Computed values

Crystal  Symmetry  Case  Functional  Remark  Result
Sb2 Sn1 Te4  R-3m  Sb monovacancy  r2SCAN+rVV10 with HSE06 band edges  -  E(-/0) - E_VBM 0.00 eV; E_CBM - E(-/0) 0.46 eV; E(2-/-) - E_VBM 0.00 eV; E_CBM - E(2-/-) 0.45 eV; E(3-/2-) - E_VBM 0.01 eV; E_CBM - E(3-/2-) 0.45 eV
glassy InGaZnO4  -  Si at the O position, mean across sites  HSE06  this method failed its lab check; a learned potential made the glass; only 1 of 6 sites gave a value  E(2-/-) - E_VBM 2.73 eV; E_CBM - E(2-/-) -0.03 eV
YPSe3S  P-1  N on S's site  HSE06  further charges may be stable  E(-/+) - E_VBM 0.68 eV; E_CBM - E(-/+) 1.47 eV
Co1 S3 Sb1  Pnma  interstitial Co  r2SCAN with HSE06 band edges  further charges may be stable  E(+/2+) - E_VBM 0.33 eV; E_CBM - E(+/2+) 0.73 eV
wurtzite AlN  P63mc  Li on Al's site next to Zn on Al's site  r²SCAN  -  E(0/+) - E_VBM 0.00 eV; E(-/0) - E_VBM 0.52 eV; E(2-/-) - E_VBM 1.20 eV; E(3-/2-) - E_VBM 2.26 eV
ZnGa4As4S  R3m  S on As's site, site 3a at 0 0 0.95  HSE06  -  E(0/+) - E_VBM 1.42 eV; E_CBM - E(0/+) 0.00 eV
B4 Ba1 Bi2 O10  P2_1/c  N at the O position, Wyckoff position 4e at (0.13, 0.66, 0.4)  DD-RSH-CAM  -  E(+/3+) - E_VBM 0.64 eV; E_CBM - E(+/3+) 5.24 eV; E(0/+) - E_VBM 1.07 eV; E_CBM - E(0/+) 4.81 eV; E(-/0) - E_VBM 2.73 eV; E_CBM - E(-/0) 3.15 eV
Cd1 Ga1 N1 O1  Pca2_1  Cd monovacancy  r2SCAN with HSE06 band edges  -  E(2-/-) - E_VBM 1.62 eV; E_CBM - E(2-/-) 0.03 eV
Hf2ON2  P1  F on O's site, site 1a at 0.52 0.99 0.7  r2SCAN with HSE06 band edges  -  E(0/+) - E_VBM 3.15 eV; E_CBM - E(0/+) 0.02 eV
glassy Zr2Al2O7  -  Si at the O position, mean across sites  HSE06  this method failed its lab check; a learned potential made the glass  E(2-/-) - E_VBM 4.42 eV; E_CBM - E(2-/-) 0.85 eV; E(0/2+) - E_VBM 3.95 eV; E_CBM - E(0/2+) 1.32 eV; E(2-/0) - E_VBM 4.50 eV; E_CBM - E(2-/0) 0.78 eV
Al1 In1 Sb2  P-4m2  interstitial Al  HSE06  further charges may be stable  E(0/+) - E_VBM 1.26 eV; E_CBM - E(0/+) 0.00 eV
h-yttrium indium oxide  -  Mg at the In position  r2SCAN with HSE06 band edges  -  E(-/0) - E_VBM 1.11 eV; E_CBM - E(-/0) 2.45 eV
two-layer pseudowollastonite (calcium metasilicate)  -  interstitial O  DD-RSH-CAM  -  E(+/2+) - E_VBM 2.09 eV; E_CBM - E(+/2+) 6.83 eV; E(0/+) - E_VBM 2.44 eV; E_CBM - E(0/+) 6.48 eV; E(2-/0) - E_VBM 4.41 eV; E_CBM - E(2-/0) 4.51 eV
perovskite calcium zirconium sulfide  -  Al at the Zr position  HSE06  -  E(-/3+) - E_VBM 0.71 eV; E_CBM - E(-/3+) 1.31 eV
Cd2 Hg1 Se1 Te2  Cmc2_1  Li at the Hg position  r2SCAN+rVV10 with HSE06 band edges  -  E(-/0) - E_VBM 0.03 eV; E_CBM - E(-/0) 0.98 eV
O8 Te3 Zn2  C2/c  O monovacancy, Wyckoff position 8f (0.08, 0.09, 0.35)  DD-RSH-CAM  further charges may be stable  E(0/2+) - E_VBM 3.07 eV; E_CBM - E(0/2+) 2.82 eV